r2SCAN+SOC gives AgPSe3F6 (space group C2/m) a Seebeck coefficient at zero doping and T = 900 K of 189 uV/K.
r2SCAN predicts that RhCa₂As₂ (space group C2/m, #12) has a shear modulus μ of 36.9 GPa, a Young's modulus (Y) of 92.5 GPa, a transverse contraction ratio of 0.25, a mass per unit volume of 5.13 g/cm³, a bulk modulus under hydrostatic loading of 59.7 GPa and an A_U of 0.43.
r2SCAN with HSE06 band edges predicts that Ti on Ag's site in Ag2Ti4O9 (space group C2/m) (site 4i at 0.02 0 0.38) (remark: further charges may be stable) has a ZPL (h⁺ capture at q = +2) of 1.67 eV, a lattice reorganization energy λ (h⁺ capture, initial q = +2) of 0.81 eV, an average phonon energy ⟨ħω⟩ for hole trapping at a defect of charge +2 of 70 meV, a lower bound on the HR factor for hole capture at charge +2 of 11.7, a classical nonradiative hole-trapping barrier (defect charge +2 before capture) of 0.22 eV and a luminescence band maximum for radiative capture of a hole by the defect with charge +2 of 0.86 eV.
rVV10 gives Ta4ReTe10 (space group Cm) (-2% biaxial strain in the (001) plane) a V/N of 27 Å^3/atom.
r2SCAN gives Ru₂LaCaGe₂ (space group P4mm, #99) a distance between the nearest ruthenium and germanium atoms of 2.50 Å, a distance between the nearest calcium and ruthenium atoms of 3.02 Å and a distance between the nearest lanthanum and ruthenium atoms of 3.05 Å.
r2SCAN+rVV10 predicts that C₆H₈CuN₆O₈ (space group P2₁/c, #14) has an electron effective mass for density of states calculations of 16 m_0, a CB effective density of states at 300 K of 1.5e+21 per cm³, a spacing of the two lowest conduction bands in the spin channel of the CBM of 0.00 eV, an energy separation to the opposite-spin conduction band minimum of 0.65 eV, an effective mass of holes of 15 m_0 and a hole DOS mass m_dh of 13 m_0.
HSE06 predicts that Al₈Ru₃FeTi₄ (space group P4̄3m, #215) has a calculated VBM–CBM gap of 0.6 eV.
r2SCAN gives Ca(BF4)2 (space group C2/m) a hole DOS mass m_dh of 19 m_0, a N_V (300 K) of 2.1e+21 per cm³ and an energy separation between the two highest valence bands of 0.00 eV.
r2SCAN+U and HSE06 gives Mo₂BaF₈ (space group Immm, #71) a highest infrared-active longitudinal optical mode frequency of 622 cm^-1.
r2SCAN gives Au₂SrF₈ (space group I422, #97) a highest infrared-active longitudinal optical mode frequency of 633 cm^-1.
HSE06 gives RhYbO₃ (space group Cmcm, #63) a calculated VBM–CBM gap of 2.9 eV.
r2SCAN gives BiY₃O₇ (space group P1̄, #2) a hydrostatic pressure coefficient of the energy gap of 23.9 meV/GPa, a calculated V(dE_g/dV) of -3.60 eV, a calculated volume deformation potential of the minimum direct band gap of -3.60 eV and a bulk modulus under hydrostatic loading of 150 GPa.
r2SCAN gives TaLu₃O₇ (space group C222₁, #20) (remark: signs depend on the cell's orientation) an ionic contribution to the Pockels coefficient r41 of 0.72 pm/V, an ionic contribution to the Pockels coefficient r63 of -0.73 pm/V and an ionic contribution to the Pockels coefficient r52 of 0.02 pm/V.
HSE06 predicts that AuRb₂I (space group Cmcm, #63) has a calculated lowest direct band-gap energy E_dir of 0.961 eV.
PET-OMat-S (machine-learned potential) gives IrCr₉ (space group C2/m, #12) a lowest zone-center optical phonon frequency (negative if imaginary) of 101.8 cm^-1.
r2SCAN predicts that BaIr2Al2 (space group P4/nmm) has an ε_1 at 633 nm of 0.92 and an imaginary part of the dielectric constant at a wavelength of 633 nm of 22.
r2SCAN predicts that niobium tin carbide MAX phase has a net spin moment of 0.0 μ_B/atom.
r2SCAN and r2SCAN+rVV10 predicts that ThCuTlSe₃ (space group Cmcm, #63) has a high-frequency dielectric constant ε_∞ of 7.75, an ionic dielectric constant ε_ion of 10.9, a refr. index of 2.78, an optical birefringence of 0.263, a normal-incidence reflectance below the band gap of 0.222 and a high-frequency polarizability α_∞ of 26.7 Å³ per formula unit.
r2SCAN+rVV10 gives La2GeS (space group R-3m) a reflectivity (450 nm) of 33 %, a reflectivity (550 nm) of 29 %, a reflectivity (633 nm) of 33 % and a reflectivity (650 nm) of 33 %.
HSE06 predicts that CuAcTe₂ (space group P2₁/c, #14) has a calculated VBM–CBM gap of 1.4 eV.
r2SCAN with HSE06 band edges gives VNi3 on InAlAs2(001) (remark: this method failed its lab check) an n-type Schottky barrier of 0.60 eV and a p-type Schottky barrier of 0.76 eV.
r2SCAN+rVV10 predicts that calcium neptunate (CaNpO₄) (space group C2/m, #12) has a formation energy from the elements of -3.3 eV per atom.
LDA predicts that HfZr2S6 (space group R-3) has a calculated lowest direct band-gap energy E_dir of 1.347 eV.
PET-MAD-S 1.6 (machine-learned potential) gives AlAgMo₃Ti₃ (space group R3, #146) (remark: without LO-TO splitting) a highest optical phonon frequency at Γ of 330 cm^-1.
PBEsol gives Tl-2212 (Tl2212) a v_L of 4.60 km s⁻¹, a transverse sound speed c_T of 2.54 km s⁻¹ and a Debye characteristic temperature of 344 K. When Tl2Ba2CaCu2O8 (I4/mmm) is measured, the Debye temperature is 260 K (calorimetric).
r2SCAN0 gives Zr₁₅Ca₁₆GeO₄₈ (space group P1̄, #2) a mass per unit volume of 4.71 g/cm³ and an energy relative to the most stable decomposition products of 12 meV atom⁻¹.
PBEsol gives Ba2MgInAu4Zn4 (space group C2/m) a formation energy from the elements of -0.5 eV per atom.
r2SCAN gives CdSrK₂F₆ (space group P2₁/c, #14) an energy above the hull (EAH) of 34 meV atom⁻¹, a crystal binding energy relative to isolated atoms of 4.16 eV per atom and a mass per unit volume of 3.72 g/cm³.
DD-RSH-CAM gives interstitial La in La3InO6 (space group Cmc21) a (3+/1+) CTL above the VBM of 3.91 eV and a (3+/1+) CTL below the CBM of 1.53 eV.
r2SCAN+rVV10 gives BiYbBr₆ (space group R3, #146) a mean Bader effective charge Q_B of Yb of 1.93 e, a mean Bader effective charge Q_B of Bi of 1.52 e and a mean Bader effective charge Q_B of Br of -0.57 e.
HSE06 predicts that lithium tungsten oxide (Li₂WO₄) (space group P2/c, #13) has a calculated VBM–CBM gap of 4.9 eV. In the lab, Li2WO4 (R-3) shows an optical gap of 3.5 eV (indirect allowed Tauc fit, UV-Vis Kubelka-Munk Tauc plot).
r2SCAN predicts that AlV (space group P2₁/m, #11) has an average Bader volume of V of 13.9 Å³ and an average Bader volume of Al of 15.4 Å³.